Simulation summary

## ordered Rb0.5K0.5PtO2 (Amm2)
DFT (r2SCAN) results
distance to the next valence band of its spin: 0.05 eV

## KCu2RuBr8 (P-1)
r²SCAN+rVV10 results
distance to the next valence band of its spin: 0.26 eV